Simulation summary

- Bi4Sb3Se (space group Pm): HSE06 (remark: doubtful: it relaxed to a cell whose proportions differ from the given one's by over 8%) computed band-gap energy 0.00 eV
- Tl2MgUSe4 (space group No. 10): r²SCAN+rVV10 electron effective mass for density of states calculations 2.6 m_0, N_C (300 K) 1.1e+20 cm⁻³, E(next same-spin CB) − E(lowest CB) 0.18 eV, hole effective mass 2.1 m_0, valence-band density-of-states effective mass 3.1 m_0, valence-band effective DOS at 300 K 1.4e+20 cm⁻³
- MoRh2 (space group No. 63), at the lattice parameters of MoPd2: r2SCAN average DOS within approximately ±0.2 eV of the Fermi level 0.929 states/eV per atom, orientationally averaged unscreened plasma frequency 4.707 eV, ⟨ρλ⟩ (orientational average) 9.072 10⁻¹⁶ Ω m²
- P4/mbm Hf3Si2(100)/Pm-3m Cu3Au(110) stack: r²SCAN+rVV10 W_sep 3.44 J/m^2, shortest distance across the interface 2.39 Å, contact potential difference (CPD) -1.05 eV
- Ti7V2PbSnC8 (space group No. 156): r2SCAN G-modulus 84 GPa, tensile modulus 212 GPa
- Sc4Sn2N (space group No. 139): r2SCAN net μ_spin (SOC) 0.53 μB per formula unit
- Ga5H9 (space group No. 107), pressure: 0.5 GPa: evGW0@r²SCAN photon energy at which the absorption coefficient reaches 10 μm⁻¹ 5.071 eV, R(589 nm) 10.99 %, index of refraction n for 589 nm light 1.992, extinction coefficient κ (λ = 589 nm) 0.000, index of refraction n for 193 nm light 3.024, extinction coefficient κ (λ = 193 nm) 1.330
- MgLa2C2 (space group No. 139): OFR2 ΔE_f -0.04 eV per atom
- LaMoO4 (space group Cmcm): r²SCAN+U and HSE06 highest infrared-active longitudinal optical mode frequency 903 cm⁻¹
- CaRu2O6 (space group No. 162), at T = 300 K: r2SCAN 50% thermal conductivity accumulation frequency 81 cm⁻¹, 90% thermal conductivity accumulation frequency 191 cm⁻¹
- CePt (space group No. 63): r2SCAN C_abs/V of a small sphere in water (400–700 nm) 13 μm²/μm³, C_abs/V of a small sphere in water (700–1350 nm) 9.6 μm²/μm³
- Na(H3PO4)(H2PO4) (hemisodium phosphate) (space group No. 14): HSE06 computed direct band gap 7.57 eV, computed band gap in the presence of spin-orbit coupling 7.57 eV
- Ca3SeS2 (space group No. 164), at T = 300 K: r2SCAN κ_L along a in a single 100 nm grain 7.7 W m-1 K-1, κ_L along b in a single 100 nm grain 7.7 W m-1 K-1, c-axis lattice thermal conductivity of a single 100 nm grain 5.7 W m-1 K-1
- LuAsO3 (space group No. 160): r2SCAN (remark: doubtful: two programs disagree under PBEsol) effective mass of electrons 0.87 m_0
- Li2PbUBr8 (space group P-1): r²SCAN+U effective mass of electrons 30.00 m_0
- YCo2Sb2 (space group No. 139): r²SCAN+SOC magnetization due to electron spin 0.22 T
- YClAt2 (space group R3m): r²SCAN+D3(BJ) hole effective mass (harmonic mean over directions) 0.512 m_0
- Sr3GaP3 (space group No. 64), electrons in the conduction band: r²SCAN+SOC (remark: The undoped crystal's own electrons and holes change the coefficient by 10 μV/K or more up to 10¹⁸ per cm³ at 900 K, and the second set's often at heavier doping and lower temperature too. Those values hang on the gap, and on giving electrons and holes the same relaxation time. r2SCAN usually makes a gap too narrow. HSE06 gives these bands a gap of 1.37 eV) Seebeck coefficient at 600 K and a carrier concentration of 1e+18 cm⁻³ -512 uV/K, Seebeck coefficient at 600 K and a carrier concentration of 1e+19 cm⁻³ -317 uV/K, Seebeck coefficient at 600 K and a carrier concentration of 1e+20 cm⁻³ -145 uV/K, Seebeck coefficient at 600 K and a carrier concentration of 1e+21 cm⁻³ -57 uV/K
- Na3Ac3US8 (space group No. 166): r²SCAN+rVV10 effective mass of electrons 3.10 m_0
- Rb2KUSe4 (space group P2/m): r²SCAN+rVV10 NN U–Se separation 2.67 Å, NN K–Se separation 3.20 Å, NN Rb–Se separation 3.32 Å
- C2H6KN4O4P (space group No. 43): r²SCAN+rVV10 number of electrons in occupied 2p states per O atom 4.9, occupied O 2p band centre relative to the VBM -2.40 eV, number of electrons in occupied 2p states per N atom 4.2, occupied N 2p band centre relative to the VBM -4.77 eV, number of electrons in occupied 1s states per H atom 0.5, occupied H 1s band centre relative to the VBM -7.27 eV
- C14H10Au2CuN6 (space group No. 14): r²SCAN+rVV10 NN C–H separation 1.08 Å, NN C–N separation 1.16 Å, NN Au–C separation 1.97 Å, NN Cu–N separation 1.97 Å
- Sr3SnTe4 (space group No. 123), electrons in the conduction band: HSE06+SOC peak τ-scaled power factor σS²/τ at 300 K under the constraint abs(S) ≥ 100 μV K⁻¹ 7.9 ×10¹⁰ W/(m K² s), peak τ-scaled power factor σS²/τ at 600 K under the constraint abs(S) ≥ 100 μV K⁻¹ 34 ×10¹⁰ W/(m K² s)
- Ca2AlF7 (space group Pnma), holes: r²SCAN+SOC (remark: The holes are so heavy that they may hop rather than move in bands, which the calculation assumes) Seebeck coefficient at 300 K and a carrier concentration of 1e+18 cm⁻³ 797 uV/K, Seebeck coefficient at 300 K and a carrier concentration of 1e+19 cm⁻³ 598 uV/K, Seebeck coefficient at 300 K and a carrier concentration of 1e+20 cm⁻³ 400 uV/K, Seebeck coefficient at 300 K and a carrier concentration of 1e+21 cm⁻³ 196 uV/K